Simulation summary

GGA-PBEsol gives MgHgS2 in P-4m2 (-3% uniaxial strain along [100]) a frequency of the lowest Γ-point optical mode (negative values denote imaginary frequencies) of 46.37 cm-1.